Compound, Symmetry, System, Theory, Theoretical bandgap energy [eV], measured
AsBiNa2O6, R-3, -, hybrid DFT (HSE06), 1.6, -
Br4O8Si5, I-4, -, hybrid DFT (HSE06), 6.5, -
ZrO2, Pca21, -1.6% uniaxial strain along [001], r2SCAN0, 6.6, unstrained ZrO2 (phase not stated): band gap 5.6 eV
SnGeO4, Cmmm, "(100) surface, 12.9 Å film", PBE+D3, 0.7, -
F4Li11O9Ta3, Cm, -, hybrid DFT (HSE06), 2.9, -
Cd3HgTe4, Cm, -, HSE06@PBE, 1.0, "Cd0.75Hg0.25Te (alloy, F-43m): optical gap 1.03 eV (film, electrodeposited, annealed at 300 C, optical absorption)"
F6FeW, P-1, -, r2SCAN+U, 1.9, -
IS4, P21/m, -, r2SCAN+D4, 2.1, -
K2S, Fm-3m, at 1.5 GPa, DFT (PBEsol), 2.5, -
BrFTl2, I4/mcm, -, hybrid DFT (HSE06), 2.5, -
GeMgP2, P3m1, -, HSEsol, 0.0, "GeMgP2 (sphalerite, F-43m): band gap 2.0 eV"
MgVO2(OH)2, P21/c, -, hybrid DFT (HSE06), 2.4, -
Cs2HgO2, I4/mmm, -, HSE06@PBE, 3.6, -
Ca3Ga2N4, C2/c, -, evGW0, 3.6, -
CoGeTe, P21/c, -, hybrid DFT (HSE06), 0.6, "CoGeTe (orthorhombic, Pbca): band gap 0.6 eV (approximate)"
AsIn3SSe2, R3m, -, HSE06 with spin-orbit coupling, 0.9, -
La2Be2GeO7, P-421m, no spin, r2SCAN+U, 4.9, -
cuprite Cu2O, -, -, HSEsol, 2.1, band gap 2.1 eV (cuprite)
Cr4Na3O8, C2/m, -, DFT (r2SCAN), 0.0, -
Se2Sn, -, "two-dimensional structure, under an in-plane biaxial strain of +1.2%", HSE06@PBE, 1.4, -
TiMnNiSb, P4/nmm, -, r2SCAN+rVV10, 0.0, -
GeF2, P212121, -, HSE06@PBE, 5.1, -
InLiSe2, R-3m, -, hybrid DFT (HSE06), 1.6, "InLiSe2 (orthorhombic, Pna21): band gap 2.86 eV (direct)"
MnPTe3, -, "two-dimensional structure, under an in-plane biaxial strain of +3%", DFT (PBEsol), 0.0, -
4H-SZn, -, relaxed from P63mc, HSEsol, 3.4, band gap 3.85 eV (4H)
Bi4S3Te3, -, two-dimensional structure, hybrid DFT (HSE06), 1.4, -
AuNaO2Zn, P4/nmm, -, hybrid DFT (HSE06), 1.7, -
sinoite (N2OSi2), -, -, HSE06@PBE, 6.5, -
BePd2Si, P21, without spin polarization, DFT (r2SCAN), 0.0, -
PtSe4Zr, P2/m, at 1.5 GPa, WC, 0.0, -
I6Te, P21/m, -, hybrid DFT (HSE06), 1.4, -
Rb7PaTa6O21, R3, -, DFT (r2SCAN), 3.2, -